Simulation summary

compound & symmetry & system & theory & result \\
\hline
Sn$_4$AuAg$_2$ & C2/m & - & r2SCAN meta-GGA & resistivity times mean free path along worst axis 14.9 ×10⁻¹⁶ Ω m² \\
LiGdC$_2$O$_6$ & C2/c & - & r2SCAN meta-GGA & field gradient Vzz (Li) -0.139 ×10²¹ V/m²; field gradient's asymmetry (Li) 0.34; quadrupole coupling size (Li) 0.135 MHz; highest NQR line (Li) 0.069 MHz; field gradient Vzz (Gd) 7.65 ×10²¹ V/m²; field gradient's asymmetry (Gd) 0.90 \\
trigonal silica (10$\bar{1}$0) grown on tantalum pentoxide (100) & - & - & r2SCAN+rVV10 & shortest distance across 1.64 Å \\
Sn$_3$MnS$_6$ & P2$_1$/m & - & r2SCAN meta-GGA & electrons per atom (filled shells, Mn 3d) 5.3; band centre from the valence band top (filled shells, Mn 3d) -2.76 eV; electrons per atom (filled shells, Sn 5s) 1.4; band centre from the valence band top (filled shells, Sn 5s) -7.20 eV; electrons per atom (filled shells, Sn 5p) 1.8; electrons per atom (filled shells, S 3p) 4.7 \\
LuGdO$_3$(110) surface & Pnma & terminated by Gd (out of GdO), with O, O (out of GdO), O, 2 Lu, O, GdO, O, O, GdO and O beneath & r2SCAN meta-GGA & outer atoms move out from slab middle (Gd) -0.36 Å \\
Co$_3$MoSi$_5$ & I$\bar{4}$m2 & - & r2SCAN meta-GGA & volume 13 Å³/atom \\
Ca2Fe3O8 & P-1 & - & r2SCAN+U & energy above hull 40 meV/atom; density 3.97 g/cm³ \\
Ra$_2$LiAtO$_6$ & Fm$\bar{3}$m & - & r2SCAN meta-GGA & energy above hull 0.0 meV/atom; density 8.26 g/cm³; formation energy with spin-orbit coupling -1.712 eV/atom \\